First-principles data

* C4H6N2O7SSr [P-1]: r²SCAN+rVV10 mean Bader charge (Sr) 1.71 e, mean Bader charge (C) 1.18 e, mean Bader charge (O) -1.28 e, mean Bader charge (N) -1.35 e, mean Bader charge (H) 0.63 e, mean Bader charge (S) 1.44 e